DFT results

| formula | space group | case | method | remark | result | observed |
|---|---|---|---|---|---|---|
| EuNbO3 | Pm-3m | - | DFT (r2SCAN) | the magnetic order is undecided | max. atomic moment 6.84 μ_B; magnetization 1.23 T; magnitude of the spin polarisation P at the Fermi energy 11 %; min(E_non-FM) − EFM 2 meV per magnetic atom | - |
| CoFeTa4O12 | Cmmm | - | r²SCAN+U | - | max. atomic moment 3.48 μ_B; magnetization 0.39 T; min(E_non-FM) − EFM 1 meV per magnetic atom | - |
| BiLa2Te | R-3m | - | DFT (r2SCAN) | - | calculated density 7.16 g/cc; energy relative to the most stable decomposition products 1 meV/atom; crystal binding energy relative to isolated atoms 4.70 eV per atom; N(EF) 0.48 per eV per atom | - |
| H3RhSc | Pnma | - | DFT (r2SCAN) | - | calculated density 5.82 g/cc; energy relative to the most stable decomposition products 75 meV/atom; crystal binding energy relative to isolated atoms 3.85 eV per atom; N(EF) 0.08 per eV per atom | - |
| AlBNP | P3m1 | (0001)-plane biaxial strain: -1% | DFT (PBEsol) | - | lowest optical phonon frequency at Γ (imaginary shown as negative) 179.1 cm-1 | - |
| ClIRb | I4/mmm | - | r²SCAN+rVV10 | - | static dielectric constant ε0 7.5 | - |
| BeCl4Mg | Cmcm | - | r²SCAN+rVV10 | - | calculated energy gap 5.32 eV | - |
| Cr2BeB3 | P63/mmc | - | DFT (r2SCAN) | - | formation energy -0.10 eV per atom | - |
| YRh3C | Pm-3m | - | DFT (PBEsol) | - | Voigt–Reuss–Hill shear modulus 88.37 GPa; E_VRH 234.0 GPa; c11 349.0 GPa; c12 158.0 GPa; c44 83.91 GPa; Voigt-Reuss-Hill Poisson ratio ν_VRH 0.324 | - |
| Be5S6Tl2 | P-4m2 | - | hybrid DFT (HSE06) | - | calculated smallest direct band-gap energy Eg,dir 2.68 eV; calculated Eg (with SOC) 2.39 eV | - |
| F6Rb2Si | Fm-3m | - | hybrid DFT (HSE06) | - | calculated smallest direct band-gap energy Eg,dir 9.59 eV | - |
| MgMoO4·H2O | P-1 | - | DFT (PBE) | - | calculated density 3.03 g/cc; energy relative to the most stable decomposition products -1 meV/atom; crystal binding energy relative to isolated atoms 5.01 eV per atom | - |
| B2 CdY | Pm-3m | - | DFT (r2SCAN) | - | bulk modulus B0 62 GPa | - |
| zinc-blende CdTe | F-43m | -1.5% biaxial strain in the (110) plane | r²SCAN+D4 | - | calculated Eg (direct) 1.175 eV | unstrained CdTe (cubic, F-43m): band gap = 1.45 eV |
| K2O2Pb | P-1 | - | hybrid DFT (HSE06) | - | calculated smallest direct band-gap energy Eg,dir 2.73 eV | - |
| BeF4Mg | I41/a | - | DFT (r2SCAN) | - | calculated density 3.36 g/cc; crystal binding energy relative to isolated atoms 5.09 eV per atom | - |